Calculated properties

[PBEsol] orthorhombic MnSe (Cmc2₁, No. 36): unit cell volume = 184.8 Å³, number of formula units Z = 4
[r²SCAN+rVV10] orthorhombic Li₂CdGeSe₄ (Pmn2₁, No. 31): cell volume V (16 atoms) = 389.3 Å³